Simulation summary

WC run on PdNiF6 [R-3] finished: magnetic moment = 2.0 μB/formula unit
r2SCAN meta-GGA run on triclinic BaBiCuF₇ [P1] finished: net magnetic moment = 0.00 μB per formula unit
r2SCAN meta-GGA run on orthorhombic KLaYMnO₅ [Imm2] (remark: another spin order may be lower) finished: magnetic moment per formula unit = 4.00 μB
rev-vdW-DF2 run on tetragonal LaInO [P4/nmm] finished: total spin moment = 0.00 μB per formula unit
r2SCAN+U run on triclinic Mg₂CrNb₂O₈ [P1̄] finished: total magnetic moment per formula unit = 0.00 μB
r2SCAN+rVV10 run on tetragonal Mn₄SnTe₅ [I4/mmm] finished: total magnetic moment per formula unit = 0.00 μB
r2SCAN meta-GGA run on tetragonal NaCrVF₆ [P4₂nm] finished: net magnetic moment = 0.00 μB/formula unit
r2SCAN meta-GGA run on orthorhombic MnCr₂S₄ [Imma] finished: net magnetic moment = 5.00 μB/formula unit
HSE06 hybrid DFT run on orthorhombic RbTlI₂Br₂ [Ama2] finished: total spin moment = 0.00 μB/formula unit
r2SCAN meta-GGA run on orthorhombic Sc₆Rh₂Al [Immm] finished: magnetic moment per formula unit = 0.00 μB
AM05 run on cubic YNi₃ [Pm3̄m] (remark: another spin order may be lower) finished: magnetic moment = 0.51 μB per formula unit
DFT-LDA run on AgRh3 [Pm-3m] (remark: doubtful) finished: total spin moment = 0.00 μB/formula unit
LAK run on orthorhombic RuFe [Cmmm] (remark: another spin order may be lower) finished: magnetic moment per formula unit = 4.32 μB
r2SCAN meta-GGA run on MgCuAl2 [Cmcm] finished: total spin moment = 0.00 μB per formula unit
HSE06 hybrid DFT run on AlTaO4 [Pbcn] finished: total spin moment = 0.00 μB/formula unit
r2SCAN meta-GGA run on orthorhombic Y₄ZnS₂ [Cmcm] finished: total spin moment = 0.00 μB/formula unit
r2SCAN meta-GGA run on cubic Ho₆Tl₂C [Fm3̄m] (remark: 4f moments left out; the magnetic order is undecided) finished: total spin moment per formula unit = 0.87 μB
r2SCAN meta-GGA run on rock-salt BP finished: magnetic moment = 0.00 μB/formula unit
r2SCAN meta-GGA run on orthorhombic Ca₁₁Pt₄In₉ [Cmmm] finished: total magnetic moment per formula unit = 0.00 μB
r2SCAN meta-GGA run on rhombohedral RbSbO₃ [R3̄] finished: magnetic moment per formula unit = 0.00 μB
r2SCAN meta-GGA run on BaAlSiH [P3m1] finished: total magnetic moment = 0.00 μB/formula unit
r2SCAN+U+rVV10 run on rhombohedral K₃Na₃MnCl₈ [R3̄m] finished: total spin moment = 5.00 μB/formula unit
WC run on Sr2ZrRuO6 [I4/m] (remark: another spin order may be lower) finished: total magnetic moment per formula unit = 1.99 μB
r2SCAN+rVV10 run on EuMg2Bi2 [P-3m1] finished: magnetic moment = 0.00 μB per formula unit